NiTh in Pnma, No. 62 | PBE | unit cell volume 346.1 Å³ | number of formula units Z 8
Ca₂O₇Ta₂ in C2, No. 5 | PBE0 | cell volume V 3976 Å³ | number of atoms in the cell 308
AlGaTe₃ in R32, No. 155 | PET-OMAD-S (machine-learned potential) | cell volume V (hexagonal axes, Z = 6) 806.7 Å³
YInO3 in Pnma | PBEsol | cell volume V (Z = 4) 256.7 Å³